Task: estimate the r2SCAN result for Sr8PtSi2O14 [C2, monoclinic].
Answer: frequency of the strongest IR mode 892 cm-1, integrated IR intensity (strongest peak) 1539 km/mol, total IR intensity 14327 km/mol and max. polar LO freq. 978 cm-1